Q: What does r2SCAN+rVV10 give for non-crystalline O₇₁.₄₃P₂₈.₅₇ (remark: a learned potential made the glass)?
A: The high-frequency relative permittivity (ε∞) is 2.35 and the zero-frequency dielectric constant is 4.67.

Task: estimate the r2SCAN+rVV10 result for amorphous Hf82Zr18 oxide (remark: a learned potential made the glass).
Answer: high-frequency relative permittivity (ε∞) 4.51 and zero-frequency dielectric constant 21.9

Q: What does r2SCAN+rVV10 give for amorphous Hf31Al30Si21Y18 oxide (remark: a learned potential made the glass)?
A: The high-frequency relative permittivity (ε∞) is 3.34 and the zero-frequency dielectric constant is 12.7.

Q: What does r2SCAN+rVV10 give for non-crystalline Ta₂O₅-ZrO₂-Al₂O₃ (molar ratio 50.8:41.3:7.9) (remark: a learned potential made the glass)?
A: The high-frequency relative permittivity (ε∞) is 4.32 and the zero-frequency dielectric constant is 19.6.

Q: What does r2SCAN+rVV10 give for non-crystalline Ta₂O₅-SiO₂ (molar ratio 53.8:46.2) (remark: a learned potential made the glass)?
A: The high-frequency relative permittivity (ε∞) is 3.61 and the zero-frequency dielectric constant is 13.6.

Q: What does r2SCAN+rVV10 give for non-crystalline Al₂O₃-SnO₂-In₂O₃-Ga₂O₃ (molar ratio 25.8:48.5:15.2:10.6) (remark: a learned potential made the glass)?
A: The high-frequency relative permittivity (ε∞) is 3.68 and the zero-frequency dielectric constant is 11.6.

Q: What does r2SCAN+rVV10 give for non-crystalline In₂O₃-GeO₂ (molar ratio 53.8:46.2) (remark: a learned potential made the glass)?
A: The high-frequency relative permittivity (ε∞) is 4.09 and the zero-frequency dielectric constant is 15.0.

Q: What does r2SCAN+rVV10 give for amorphous Zn56Si24In12Ga8 oxide (remark: a learned potential made the glass)?
A: The high-frequency relative permittivity (ε∞) is 3.42 and the zero-frequency dielectric constant is 11.2.

Q: What does r2SCAN+rVV10 give for non-crystalline Al₂O₃-Ta₂O₅ (molar ratio 76:24) (remark: a learned potential made the glass)?
A: The high-frequency relative permittivity (ε∞) is 3.24 and the zero-frequency dielectric constant is 10.5.

Task: estimate the r2SCAN+rVV10 result for non-crystalline SiO₂-SrO (molar ratio 65:35) (remark: a learned potential made the glass).
Answer: high-frequency relative permittivity (ε∞) 2.55 and zero-frequency dielectric constant 7.66

Q: What does r2SCAN+rVV10 give for non-crystalline In₂O₃-SiO₂-MgO (molar ratio 73.9:13.9:12.2) (remark: a learned potential made the glass)?
A: The high-frequency relative permittivity (ε∞) is 4.16 and the zero-frequency dielectric constant is 13.6.

Task: estimate the r2SCAN+rVV10 result for non-crystalline TiO₂-SiO₂-Ta₂O₅ (molar ratio 61.3:31.2:7.5) (remark: a learned potential made the glass).
Answer: high-frequency relative permittivity (ε∞) 3.94 and zero-frequency dielectric constant 15.3

Q: What does r2SCAN+rVV10 give for non-crystalline (Li₂O)₀.₃(GeO₂)₀.₇ (remark: a learned potential made the glass)?
A: The high-frequency relative permittivity (ε∞) is 2.90 and the zero-frequency dielectric constant is 8.44.

Q: What does r2SCAN+rVV10 give for non-crystalline Ga₂O₃-GeO₂-In₂O₃-ZnO (molar ratio 20.4:40.8:20.4:18.3) (remark: a learned potential made the glass)?
A: The high-frequency relative permittivity (ε∞) is 3.64 and the zero-frequency dielectric constant is 11.1.

Q: What does r2SCAN+rVV10 give for amorphous Ge28Se39S33 (remark: a learned potential made the glass)?
A: The high-frequency relative permittivity (ε∞) is 5.17 and the zero-frequency dielectric constant is 6.79.

Q: What does r2SCAN+rVV10 give for non-crystalline S₃₉As₃₇Se₂₄ (remark: a learned potential made the glass)?
A: The high-frequency relative permittivity (ε∞) is 6.62 and the zero-frequency dielectric constant is 8.99.

Task: estimate the r2SCAN+rVV10 result for non-crystalline Se₃₆As₃₂Ge₃₂ (remark: a learned potential made the glass).
Answer: high-frequency relative permittivity (ε∞) 11.3 and zero-frequency dielectric constant 15.3

Task: estimate the r2SCAN+rVV10 result for non-crystalline HfO₂-Al₂O₃-Ta₂O₅ (molar ratio 67.5:19.2:13.2) (remark: a learned potential made the glass).
Answer: high-frequency relative permittivity (ε∞) 3.88 and zero-frequency dielectric constant 14.8

Q: What does r2SCAN+rVV10 give for glassy Si$_{27}$Al$_{11.6}$O$_{41.8}$N$_{19.7}$ (remark: a learned potential made the glass)?
A: The high-frequency relative permittivity (ε∞) is 2.92 and the zero-frequency dielectric constant is 6.62.

Task: estimate the r2SCAN+rVV10 result for non-crystalline Hf₀.₇₇Si₀.₁₅Zr₀.₀₈O₁.₄₁N₀.₄ (remark: a learned potential made the glass).
Answer: high-frequency relative permittivity (ε∞) 4.62 and zero-frequency dielectric constant 19.1

Q: What does r2SCAN+rVV10 give for non-crystalline HfO₂-SiO₂ (molar ratio 58:42) (remark: a learned potential made the glass)?
A: The high-frequency relative permittivity (ε∞) is 3.39 and the zero-frequency dielectric constant is 11.7.

Q: What does r2SCAN+rVV10 give for non-crystalline Se₆₇Ge₂₁Sn₁₂ (remark: a learned potential made the glass)?
A: The high-frequency relative permittivity (ε∞) is 6.97 and the zero-frequency dielectric constant is 10.9.

Task: estimate the r2SCAN+rVV10 result for non-crystalline Si₀.₇₉Al₀.₂₁O₁.₁₁N₀.₅₂ (remark: a learned potential made the glass).
Answer: high-frequency relative permittivity (ε∞) 2.89 and zero-frequency dielectric constant 6.38

Task: estimate the r2SCAN+rVV10 result for amorphous In88Si6Sn6 oxide (remark: a learned potential made the glass).
Answer: high-frequency relative permittivity (ε∞) 4.32 and zero-frequency dielectric constant 15.2